Au3SrGe3 (P2_1/m) by r2SCAN -> Drude plasma frequency 2.69 eV, square root of the mean-square Fermi velocity 4.80 ×10⁵ m/s, ρ_0λ product 34.7 ×10⁻¹⁶ Ω m², ħω_p,min 2.25 eV, ħω_p (max) 3.25 eV, electrical resistivity times electron mean free path (ρ·λ) for transport along the best axis 24.6 ×10⁻¹⁶ Ω m²
Y2TaIr4Ga3 (P-4m2) by r2SCAN -> Drude plasma frequency 3.05 eV, square root of the mean-square Fermi velocity 3.48 ×10⁵ m/s, ρ_0λ product 18.9 ×10⁻¹⁶ Ω m², ħω_p,min 2.46 eV, ħω_p (max) 3.30 eV, electrical resistivity times electron mean free path (ρ·λ) for transport along the best axis 15.9 ×10⁻¹⁶ Ω m²
NbCe4O10 (R-3m) by r²SCAN+U -> Drude plasma frequency 0.66 eV, square root of the mean-square Fermi velocity 0.77 ×10⁵ m/s, ρ_0λ product 92.5 ×10⁻¹⁶ Ω m², ħω_p,min 0.05 eV, ħω_p (max) 0.81 eV, electrical resistivity times electron mean free path (ρ·λ) for transport along the best axis 61.9 ×10⁻¹⁶ Ω m²
CdAuLa (P-62m) by r2SCAN -> Drude plasma frequency 3.67 eV, square root of the mean-square Fermi velocity 3.90 ×10⁵ m/s, ρ_0λ product 15.7 ×10⁻¹⁶ Ω m², ħω_p,min 3.36 eV, ħω_p (max) 4.22 eV, electrical resistivity times electron mean free path (ρ·λ) for transport along the best axis 11.9 ×10⁻¹⁶ Ω m²
YZr5 (Amm2) by r2SCAN -> Drude plasma frequency 2.87 eV, square root of the mean-square Fermi velocity 3.45 ×10⁵ m/s, ρ_0λ product 22.8 ×10⁻¹⁶ Ω m², ħω_p,min 2.41 eV, ħω_p (max) 3.45 eV, electrical resistivity times electron mean free path (ρ·λ) for transport along the best axis 16.6 ×10⁻¹⁶ Ω m²
Cu4Rh2La (I4/mmm) by r2SCAN -> Drude plasma frequency 3.26 eV, square root of the mean-square Fermi velocity 3.94 ×10⁵ m/s, ρ_0λ product 20.5 ×10⁻¹⁶ Ω m², ħω_p,min 3.24 eV, ħω_p (max) 3.26 eV, electrical resistivity times electron mean free path (ρ·λ) for transport along the best axis 20.1 ×10⁻¹⁶ Ω m²
Mn4V3Ta (Pmmm) by r2SCAN -> Drude plasma frequency 4.55 eV, square root of the mean-square Fermi velocity 4.33 ×10⁵ m/s, ρ_0λ product 11.2 ×10⁻¹⁶ Ω m², ħω_p,min 4.23 eV, ħω_p (max) 4.81 eV, electrical resistivity times electron mean free path (ρ·λ) for transport along the best axis 10.5 ×10⁻¹⁶ Ω m²
CaCu5-type Cu5Y by r2SCAN -> Drude plasma frequency 5.91 eV, square root of the mean-square Fermi velocity 6.76 ×10⁵ m/s, ρ_0λ product 10.1 ×10⁻¹⁶ Ω m², ħω_p,min 4.95 eV, ħω_p (max) 7.48 eV, electrical resistivity times electron mean free path (ρ·λ) for transport along the best axis 6.67 ×10⁻¹⁶ Ω m²